DFT results

When ordered Cd0.25Mg0.75Te in P-4m2, No. 115 is calculated with GGA-PBEsol, the unit-cell volume (8 atoms) is 268.8 Å³ and the volume per atom is 33.60 Å³.

We ran PBE+U on Ni3SiO5 in P4/nmm, No. 129 and found that its cell volume is 189.4 Å³ and its number of atoms in the cell is 18.

We ran EAM (force field) on MoAu4 in C2/m, No. 12 and found that its unit-cell volume is 171.7 Å³, its number of atoms in the cell is 10 and its volume per atom is 17.17 Å³.

When Cs2LiVCl6 in Fm-3m, No. 225 is calculated with r2SCAN+rVV10, the cell volume (40 atoms) is 1012 Å³.

When EuZnAlP2 in P2/m, No. 10 is calculated with SevenNet-l3i5 (machine-learned potential) (remark: doubtful: it relaxed to a cell whose proportions differ from the given one's by over 8%), the conventional cell volume is 203.0 Å³, the number of formula units Z is 2 and the volume per atom is 20.30 Å³.

When rhombohedral tetraaluminium tricarbide is calculated with vdW-DF, the cell volume V (hexagonal axes, Z = 3) is 251.3 Å³.

When V3FeGa2 in Cmmm, No. 65 is calculated with r2SCAN meta-GGA, the conventional cell volume is 328.6 Å³ and the number of atoms in the cell is 24.

We ran MACE-MPA-0 (machine-learned potential) on NiHgAl4 in R-3m and found that its unit cell volume (hexagonal axes, Z = 3) is 318.6 Å³ and its volume per atom is 17.70 Å³.